Computed values

compound & space group & system & method & result \\
\hline
SrGeO3 & P212121 & at 300 K & DFT (r2SCAN) & size of cubic forces relative to harmonic forces in per cent for classical thermal motion 16; percent 4-phonon contribution to τ⁻¹ of heat-carrying phonons 13; coherence contribution to lattice thermal conductivity in percent 17 \\
SrCa2F6 & I4/mmm & at 600 K & DFT (r2SCAN) & size of cubic forces relative to harmonic forces in per cent for classical thermal motion 27; percent 4-phonon contribution to τ⁻¹ of heat-carrying phonons 17; coherence contribution to lattice thermal conductivity in percent 22 \\
layered perovskite calcium pyroniobate & P2₁, #4 & T/K = 300 & DFT (r2SCAN) & size of cubic forces relative to harmonic forces in per cent for classical thermal motion 15; percent 4-phonon contribution to τ⁻¹ of heat-carrying phonons 7; coherence contribution to lattice thermal conductivity in percent 34 \\
Ac₃O₄I & P4/mmm, #123 & T/K = 300 & DFT (r2SCAN) & size of cubic forces relative to harmonic forces in per cent for classical thermal motion 15; percent 4-phonon contribution to τ⁻¹ of heat-carrying phonons 15; coherence contribution to lattice thermal conductivity in percent 3 \\
barium magnesium tantalate (Ba₃MgTa₂O₉) & P-3m1, #164 & T/K = 300 & DFT (r2SCAN) & size of cubic forces relative to harmonic forces in per cent for classical thermal motion 14; percent 4-phonon contribution to τ⁻¹ of heat-carrying phonons 6; coherence contribution to lattice thermal conductivity in percent 7 \\
KNdSiS₄ & P2₁, #4 & T/K = 300 & r2SCAN+rVV10 & size of cubic forces relative to harmonic forces in per cent for classical thermal motion 18; percent 4-phonon contribution to τ⁻¹ of heat-carrying phonons 8; coherence contribution to lattice thermal conductivity in percent 12 \\
manganese gallium aluminum selenide MnGaAlSe₄ & I-4, #82 & T/K = 600 & r2SCAN+rVV10 & size of cubic forces relative to harmonic forces in per cent for classical thermal motion 25; percent 4-phonon contribution to τ⁻¹ of heat-carrying phonons 15; coherence contribution to lattice thermal conductivity in percent 3 \\
PrZnSbO & P4/nmm, #129 & T/K = 600 & DFT (r2SCAN) & size of cubic forces relative to harmonic forces in per cent for classical thermal motion 28; percent 4-phonon contribution to τ⁻¹ of heat-carrying phonons 22; coherence contribution to lattice thermal conductivity in percent 10 \\
ordered ZnSe₀.₈₇₅S₀.₁₂₅ & F-43m, #216 & T/K = 600 & DFT (r2SCAN) & size of cubic forces relative to harmonic forces in per cent for classical thermal motion 29; percent 4-phonon contribution to τ⁻¹ of heat-carrying phonons 23 \\
GaPSe₄ & I-4, #82 & T/K = 600 & r2SCAN+rVV10 & size of cubic forces relative to harmonic forces in per cent for classical thermal motion 23; percent 4-phonon contribution to τ⁻¹ of heat-carrying phonons 18; coherence contribution to lattice thermal conductivity in percent 5 \\
nickel tin fluoride NiSnF₄ & P-1, #2 & T/K = 300 & r2SCAN+U & size of cubic forces relative to harmonic forces in per cent for classical thermal motion 20; percent 4-phonon contribution to τ⁻¹ of heat-carrying phonons 23; coherence contribution to lattice thermal conductivity in percent 36 \\
LiNdGeO₄ & Pbcn, #60 & T/K = 300 & DFT (r2SCAN) & size of cubic forces relative to harmonic forces in per cent for classical thermal motion 16; percent 4-phonon contribution to τ⁻¹ of heat-carrying phonons 3; coherence contribution to lattice thermal conductivity in percent 10 \\
La₆TeO₁₂ & R-3, #148 & T/K = 600 & DFT (r2SCAN) & size of cubic forces relative to harmonic forces in per cent for classical thermal motion 21; percent 4-phonon contribution to τ⁻¹ of heat-carrying phonons 9; coherence contribution to lattice thermal conductivity in percent 21 \\
half-Heusler HoPdBi & - & T/K = 300 & DFT (r2SCAN) & size of cubic forces relative to harmonic forces in per cent for classical thermal motion 17; percent 4-phonon contribution to τ⁻¹ of heat-carrying phonons 8; coherence contribution to lattice thermal conductivity in percent 0.00 \\
barium tin sulfide BaSn₂S₅ & Pccn, #56 & T/K = 300 & r2SCAN+rVV10 & size of cubic forces relative to harmonic forces in per cent for classical thermal motion 18; percent 4-phonon contribution to τ⁻¹ of heat-carrying phonons 7; coherence contribution to lattice thermal conductivity in percent 11 \\
CCTO (calcium copper titanate) & - & T/K = 600 & DFT (r2SCAN) & size of cubic forces relative to harmonic forces in per cent for classical thermal motion 21 \\